Simulation summary

crystal; symmetry; system; expt.; method; remark; result
Al5N2P3; R3m; -; -; r²SCAN; -; "min. optical phonon freq. at Γ (imag. as negative) 77.97 cm-1; κl,avg (300 K) 9.686 W m⁻¹ K⁻¹; phonon thermal conductivity perpendicular to the c-axis at 300 K 9.843 W m⁻¹ K⁻¹; average lattice thermal conductivity of the isotopically pure crystal at 300 K 9.686 W m⁻¹ K⁻¹"
omega-WB2; -; T = 600 K; -; r²SCAN; -; "median heat-carrier MFP 76 nm; median speed of heat-carrying phonons 3.3 km s⁻¹; median lifetime of the phonons responsible for heat conduction 23 ps"
(010) Mn3FeGe2 surface; Ibam, no. 72; -; -; r²SCAN; -; work function Φ 4.14 eV
(110) TiRu2Si surface; Fm-3m, no. 225; d_slab = 14.7 Å; -; HSE06; -; mean density of states in a window of roughly ±0.2 eV centred on EF 0.198 states/eV per atom
RbTl2ReF8; P2/m; -; -; r2SCAN shifted to the HSE06 gap; -; "index of refraction at 589 nm along a principal axis tilted 31° from a 1.62; refractive index nb at 589 nm 1.71; n at 589 nm along the indicatrix axis 37° from the crystallographic c axis 1.83"
Y3Au3Sb4; I-43d; C on Sb's site, in the growth that favours it most; -; r2SCAN with HSE06 band edges; further charges may be stable; "formation energy in the +3 charge state with the Fermi level at the valence band maximum 4.30 eV; formation energy in the +2 charge state with the Fermi level at the valence band maximum 3.75 eV; formation energy in the +1 charge state with the Fermi level at the valence band maximum 3.64 eV; formation energy in the 0 charge state with the Fermi level at the valence band maximum 4.45 eV; formation energy in the -1 charge state with the Fermi level at the valence band maximum 5.09 eV"
Zr3AlN; Cmcm, no. 63; under uniaxial strain of +3% in the [010] direction, other dimensions fixed; -; r²SCAN; -; "average nearest-neighbor distance ⟨dNN⟩ 2.412 angstrom; shortest bond length from N to its first coordination sphere 2.279 angstrom; longest N–X distance (X = first-shell neighbor) 2.312 angstrom"
Ba5Pd2Bi; I4/mcm, no. 140; -; -; r²SCAN; -; "electric field gradient Vzz at Pd -5.60 ×10²¹ V/m²; EFG asymmetry parameter η at the Pd site 0.02; abs(CQ) for Pd 89.4 MHz; highest NQR transition frequency for Pd 26.8 MHz; electric field gradient Vzz at Bi 2.02 ×10²¹ V/m²; EFG asymmetry parameter η at the Bi site 0.00"
YPtGe3; I4mm, no. 107; -; -; PET-OMat-S (machine-learned potential); -; min. optical phonon freq. at Γ (imag. as negative) 46.99 cm-1
MgTe; R3m, no. 160; -; MgTe (phase not stated): zone-centre LO phonon = 292 cm⁻¹ (300 K, Raman spectroscopy); r2SCAN+rVV10 and r2SCAN; -; "frequency of the most intense IR-active phonon 243 cm-1; band strength A of the most intense IR absorption 326 km/mol; sum of infrared (IR) band intensities 523 km/mol; highest polar longitudinal optical phonon frequency 292 cm-1"
rutile PbO2; -; -; -; Meep, on r2SCAN; -; "polarization extinction ratio (PER) of the wire grid at 365 nm 6.8 dB; wire-grid transmittance T at λ = 365 nm 81 %"
film of crystalline Ti3MoN4 on a-Al2O3, with 2 interfacial O atoms per nm²; -; -; -; r2SCAN with HSE06 band edges; "a learned potential made the glass; doubtful"; p-type SBH 3.771 eV
Ba3P2; P-3m1, no. 164; -; -; r²SCAN; -; calculated minimum direct band gap 0.724 eV
ScInTeS5; P1, no. 1; -; -; LDA; -; hole eff. mass (directional harmonic avg.) 1.515 m0
amorphous titanium-oxygen (33.3 at.% Ti and 66.7 at.% O); -; substitutional Eu on the Ti site, arithmetic mean over sites; -; r²SCAN; "the same calculation in HSE06 failed its lab check; a learned potential made the glass"; "(0/-1) thermodynamic transition level above the valence band edge 0.42 eV; (-1/-2) thermodynamic transition level above the valence band edge 2.38 eV"
WPt9Zn2; P4/mmm, no. 123; -; -; r²SCAN; -; "reflectance at 450 nm 64 %; reflectance at 550 nm 66 %; reflectance at 633 nm 68 %; reflectance at 650 nm 67 %"
NiTa2Te2O10; P-1, no. 2; -; -; r2SCAN+U; -; "abs(CQ) for Ta 1463 MHz; highest NQR transition frequency for Ta 305 MHz; electric field gradient Vzz at Te -51.0 ×10²¹ V/m²; EFG asymmetry parameter η at the Te site 0.24"
Zn(OH)2; P212121, no. 19; -; -; r²SCAN; -; "ω_max 3418 cm-1; highest zone-center longitudinal optical phonon frequency 3418 cm-1; centroid of the phonon DOS 887 cm-1; first-moment Debye temperature 1702 K; max. phononic bandgap width 2073 cm-1; phonon zero-point energy EZP 165.0 meV/atom"
Li2CaSiO4; I-42m; -; -; r²SCAN; -; "frequency of the most intense IR-active phonon 889 cm-1; band strength A of the most intense IR absorption 1505 km/mol; sum of infrared (IR) band intensities 4802 km/mol; highest polar longitudinal optical phonon frequency 1002 cm-1"
Ta2MoMn; Fm-3m, no. 225; -; -; r²SCAN; -; "ε2^inter(3 eV) 27; ε2^inter(5 eV) 14"
Sc6AlP2Se3; C2/m, no. 12; -; -; r²SCAN; -; "electric field gradient Vzz at Al 2.35 ×10²¹ V/m²; EFG asymmetry parameter η at the Al site 0.32; abs(CQ) for Al 8.33 MHz; highest NQR transition frequency for Al 2.45 MHz; electric field gradient Vzz at P 0.27 ×10²¹ V/m²; EFG asymmetry parameter η at the P site 0.84"
NH4PbI3; Pnma; -; -; r2SCAN+rVV10; -; calculated smallest direct gap including spin–orbit coupling (SOC) 2.11 eV
MgC2; P42/mnm, no. 136; (110) biaxial strain, ε = +0.75%; -; PBEsol; -; V/N 12.7 Å³ per atom
PdBi2; Fm-3m; -; -; r2SCAN+rVV10; -; "Drude plasma frequency 5.44 eV; rms Fermi velocity ⟨v_F²⟩^(1/2) 9.04 ×10⁵ m/s; product of resistivity and mean free path 15.9 ×10⁻¹⁶ Ω m²"